* orthorhombic La1 Ni5 P3 (space group Cmcm): r2SCAN meta-GGA cell volume (36 atoms) 481.3 Å³
* Ta10Ge5Si (space group Fmm2): DFT (PBEsol) conventional cell volume 1036 Å³, number of formula units Z 4